{"compound": "CrPdTe3", "space_group": "R-3", "method": "DFT-r2SCAN", "hull distance [meV per atom]": 91, "E_coh [eV per atom]": 3.19, "electronic DOS g(EF) [per eV per atom]": 0.58, "band value of the electronic specific heat coefficient [mJ/(mol K²)]": 6.85, "ρ_calc [g/cm^3]": 7.22, "spin-orbit-corrected formation energy per atom [eV per atom]": -0.311}
{"compound": "YSi2", "space_group": "C2/m", "measured": "YSi2 (phase not stated): density = 4.35 g/cm³ (pycnometry)", "method": "DFT-r2SCAN", "hull distance [meV per atom]": 56, "E_coh [eV per atom]": 5.07, "electronic DOS g(EF) [per eV per atom]": 0.18, "band value of the electronic specific heat coefficient [mJ/(mol K²)]": 1.29, "ρ_calc [g/cm^3]": 4.06}
{"compound": "HfTiW14", "space_group": "Cmmm", "method": "DFT-r2SCAN", "hull distance [meV per atom]": 61, "E_coh [eV per atom]": 7.67, "electronic DOS g(EF) [per eV per atom]": 0.38, "band value of the electronic specific heat coefficient [mJ/(mol K²)]": 14.1, "ρ_calc [g/cm^3]": 18.04, "spin-orbit-corrected formation energy per atom [eV per atom]": -0.003}
{"compound": "Pt4CaSr2Sb3", "space_group": "P-4m2", "method": "DFT-r2SCAN", "hull distance [meV per atom]": 88, "E_coh [eV per atom]": 4.54, "electronic DOS g(EF) [per eV per atom]": 0.45, "band value of the electronic specific heat coefficient [mJ/(mol K²)]": 10.5, "ρ_calc [g/cm^3]": 9.50, "spin-orbit-corrected formation energy per atom [eV per atom]": -0.897}
{"compound": "Pt3Rh12Cr", "space_group": "P4/mmm", "method": "DFT-r2SCAN", "hull distance [meV per atom]": 27, "E_coh [eV per atom]": 5.42, "electronic DOS g(EF) [per eV per atom]": 1.19, "band value of the electronic specific heat coefficient [mJ/(mol K²)]": 44.8, "ρ_calc [g/cm^3]": 13.91, "spin-orbit-corrected formation energy per atom [eV per atom]": -0.063}
{"compound": "RuNiMgGe", "space_group": "F-43m", "method": "DFT-r2SCAN", "hull distance [meV per atom]": 110, "E_coh [eV per atom]": 4.35, "electronic DOS g(EF) [per eV per atom]": 0.45, "band value of the electronic specific heat coefficient [mJ/(mol K²)]": 4.24, "ρ_calc [g/cm^3]": 8.11}
{"compound": "PrCu3Ru4O12", "space_group": "Im-3", "method": "DFT-r2SCAN", "hull distance [meV per atom]": 11, "electronic DOS g(EF) [per eV per atom]": 0.37, "band value of the electronic specific heat coefficient [mJ/(mol K²)]": 17.4, "ρ_calc [g/cm^3]": 7.41, "non-4f contribution to the total magnetic moment [μB per formula unit]": 4}
{"compound": "Cd2Ho", "space_group": "P6/mmm", "method": "DFT-r2SCAN", "hull distance [meV per atom]": 0.0, "electronic DOS g(EF) [per eV per atom]": 0.64, "band value of the electronic specific heat coefficient [mJ/(mol K²)]": 4.50, "ρ_calc [g/cm^3]": 9.08}
{"compound": "LaY2Pt2", "space_group": "P4/mbm", "method": "DFT-r2SCAN", "hull distance [meV per atom]": 93, "E_coh [eV per atom]": 5.73, "electronic DOS g(EF) [per eV per atom]": 0.93, "band value of the electronic specific heat coefficient [mJ/(mol K²)]": 10.95, "ρ_calc [g/cm^3]": 9.52, "spin-orbit-corrected formation energy per atom [eV per atom]": -1.009}
{"compound": "La2Ag2GeSi", "space_group": "P3m1", "method": "DFT-r2SCAN", "hull distance [meV per atom]": 2, "E_coh [eV per atom]": 4.36, "electronic DOS g(EF) [per eV per atom]": 0.11, "band value of the electronic specific heat coefficient [mJ/(mol K²)]": 1.50, "ρ_calc [g/cm^3]": 6.89}
{"compound": "La2Mg2Co15", "space_group": "R-3m", "method": "DFT-r2SCAN", "hull distance [meV per atom]": 89, "E_coh [eV per atom]": 4.27, "electronic DOS g(EF) [per eV per atom]": 0.81, "band value of the electronic specific heat coefficient [mJ/(mol K²)]": 36.1, "ρ_calc [g/cm^3]": 7.70}
{"compound": "SnHfNa2Te4", "space_group": "P2/m", "method": "r2SCAN+rVV10", "hull distance [meV per atom]": 19, "E_coh [eV per atom]": 3.67, "electronic DOS g(EF) [per eV per atom]": 0.04, "band value of the electronic specific heat coefficient [mJ/(mol K²)]": 0.72, "ρ_calc [g/cm^3]": 5.91, "spin-orbit-corrected formation energy per atom [eV per atom]": -0.861}
{"compound": "BiRhSr", "space_group": "P21/m", "method": "r2SCAN+rVV10", "hull distance [meV per atom]": 108, "E_coh [eV per atom]": 4.02, "electronic DOS g(EF) [per eV per atom]": 0.43, "band value of the electronic specific heat coefficient [mJ/(mol K²)]": 3.00, "ρ_calc [g/cm^3]": 7.51, "spin-orbit-corrected formation energy per atom [eV per atom]": -0.557}
{"compound": "Ag3Sc2Y3", "space_group": "Immm", "method": "DFT-r2SCAN", "hull distance [meV per atom]": 23, "E_coh [eV per atom]": 3.85, "electronic DOS g(EF) [per eV per atom]": 0.92, "band value of the electronic specific heat coefficient [mJ/(mol K²)]": 17.28, "ρ_calc [g/cm^3]": 5.85}
{"compound": "AlZn3", "space_group": "C2/m", "method": "DFT-r2SCAN", "hull distance [meV per atom]": 36, "E_coh [eV per atom]": 1.97, "electronic DOS g(EF) [per eV per atom]": 0.28, "band value of the electronic specific heat coefficient [mJ/(mol K²)]": 2.60, "ρ_calc [g/cm^3]": 6.22}
{"compound": "Ir2Sr2Si", "space_group": "C2/c", "method": "DFT-r2SCAN", "hull distance [meV per atom]": 9, "E_coh [eV per atom]": 5.13, "electronic DOS g(EF) [per eV per atom]": 0.29, "band value of the electronic specific heat coefficient [mJ/(mol K²)]": 3.45, "ρ_calc [g/cm^3]": 8.76, "spin-orbit-corrected formation energy per atom [eV per atom]": -0.611}